Simulation summary

| Formula | Symmetry | System | Method | DFT-LDA atomic volume [Å³/atom] | LDA formation energy [eV atom⁻¹] |
|---|---|---|---|---|---|
| PtCs8 | I4/m, No. 87 | compare: mixture | LDA | 75.46 | 0.033 |